Calculated properties

KCs3H4S4 (space group R3m, No. 160) was studied in DFT (PBEsol), where its effective mass of electrons equals 0.38 m_e.